Calculated properties

Q: What does rev-vdW-DF2 give for Cr2TaNbSe8 (Pm, No. 6) (remark: another spin order may be lower)?
A: The total magnetic moment is 5.08 μB/formula unit.

Task: estimate the r²SCAN result for HfCo3Ga2 (Cmmm, No. 65).
Answer: total magnetic moment 0.00 μB/formula unit